Calculated properties

Compound & Space group & Theory & Density [g/cm³] & Energy above competing phases [meV/atom] & Cohesive energy [eV/atom] \\
\hline
Cu$_{4}$GeO$_{4}$ & #88 & r2SCAN meta-GGA & 5.27 & 130 & 4.24 \\